Within PET-MAD-S 1.6 (machine-learned potential), RbAg2TlSe2 (Pmma) is found to have an E_rel (reference: P-3m1 ordering, 25% unlike pairs) of 15.59 meV atom⁻¹.